Calculated properties

Crystal  Space group  Functional  Unit cell volume [Å³]  Number of formula units Z
orthorhombic RhScO₃  Ibca  HSEsol  879.2  16